| Crystal | Symmetry | System | Method | Remark | Result |
|---|---|---|---|---|---|
| vanadium molybdenum antimonide V4MoSb4 | No. 87 | - | r2SCAN meta-GGA | - | net moment 0.0 μB/atom |
| palladium indium fluoride Pd2InF8 | No. 12 | - | r2SCAN+SOC | - | density of states within about 0.4 eV of the Fermi level 0.226 states/eV per atom |
| SrGaTcO5 | C2/c | - | r2SCAN meta-GGA | - | theoretical band gap 0.1 eV |
| BaAg2As2 | I4/mmm | (101) surface, ending in As over Ag | r2SCAN meta-GGA | - | outer atoms move out from slab middle (As) -0.12 Å |
| Mg2HgZn3O6 | P3m1 | - | SevenNet-l3i5 (machine-learned potential) | - | elastic constant C44 27.62 GPa; Poisson's ratio (Hill average) 0.358; longitudinal speed of sound in a polycrystal 5.272 km/s; transverse speed of sound in a polycrystal 2.481 km/s; elastic Debye temperature 351.5 K |
| Sr2CaSbBr2Cl | No. 123 | - | PET-OMAD-S (machine-learned potential) | - | bulk modulus 31 GPa |
| osmium silicide Os2Si3 | No. 60 | nitrogen incorporated on the silicon sublattice, Wyckoff position 8d at (0.13, 0.4, 0.4) | r2SCAN with HSE06 band edges | further charges may be stable | transition level above valence band (+1/0) 0.84 eV; transition level below conduction band (+1/0) 0.59 eV; transition level above valence band (0/-1) 0.93 eV; transition level below conduction band (0/-1) 0.49 eV; transition level above valence band (-1/-3) 0.99 eV; transition level below conduction band (-1/-3) 0.43 eV |
| La3Ir0.125Ta0.875O7 | No. 63 | random-alloy phase | r2SCAN meta-GGA | The cell didn't keep the structure that is given, since the atoms of one kind of site moved 0.14 Å together, so its values are those of a distorted form | mean sizes of spin moments in atomic spheres (Ir) 0.81 μB |